| Crystal | Space group | Theory | Result |
|---|---|---|---|
| TaNbInC | P-3m1, No. 164 | DFT (r2SCAN) | cell volume V 125.4 Å³; number of formula units Z 2 |
| Ga6AlP7 | R3m | GFN1-xTB (tight binding) | cell volume V (hexagonal axes) 938.3 Å³; number of formula units Z 3 |
| ZrWN2 | P-6 | DFT-PBE | cell volume V (Z = 3) 142.5 Å³ |
| PtInGa | F-43m, No. 216 | DFT (r2SCAN) | cell volume V (12 atoms) 237.4 Å³ |